First-principles data

| formula | space group | method | result |
|---|---|---|---|
| Ca2Pd3InGe4 | P-4m2 | DFT (r2SCAN) | unit cell volume 196.8 Å³; number of atoms in the cell 10 |
| GaB5N5Sb | P3m1 | r²SCAN+rVV10 | unit cell volume 120.7 Å³; number of formula units Z 1 |
| RaPb2F6 | Immm | hybrid DFT (HSE06) | unit cell volume (18 atoms) 340.6 Å³ |
| NaZnSb | F-43m | DFT (PBEsol) | unit cell volume 292.5 Å³; number of atoms in the cell 12; volume per atom 24.37 Å³ |
| Mg2PdH4 | I4/mmm | DFT (PBEsol) | unit cell volume (14 atoms) 125.2 Å³ |
| Ag3O | P-31m | DFT (r2SCAN) | unit cell volume 121.9 Å³; number of atoms in the cell 8 |
| CoNi2Si6 | P-3m1 | SevenNet-l3i5 (machine-learned potential) | unit cell volume 118.0 Å³; number of formula units Z 1; volume per atom 13.12 Å³ |
| Rb6Au5Cl | C2/m | DFT (r2SCAN) | unit cell volume 985.2 Å³; number of formula units Z 2 |
| Rb3NdAc2O6 | C2/m | DFT (r2SCAN) | unit cell volume (24 atoms) 492.7 Å³; volume per atom 20.53 Å³ |
| PtS2 | P63mc | DFT (LDA) | unit cell volume (6 atoms) 108.0 Å³ |
| K3Nb2O6F | I4/mmm | DFT (r2SCAN) | unit cell volume 347.8 Å³; number of formula units Z 2 |
| LaY4Ta2O12 | Cm | DFT (PBEsol) | unit cell volume (38 atoms) 516.0 Å³ |
| cadmoselite (CdSe) | - | DFT (r2SCAN) | unit cell volume (4 atoms) 115.5 Å³; volume per atom 28.87 Å³ |
| Sr2Cu3O5 | Cmmm | SevenNet-0 (machine-learned potential) | unit cell volume (Z = 2) 271.2 Å³ |
| C6H6N2OSe2 | P21 | rVV10 | unit cell volume 393.3 Å³; number of formula units Z 2 |
| rock-salt PbSe | Fm-3m | DFT (PBE) | unit cell volume (Z = 4) 240.8 Å³ |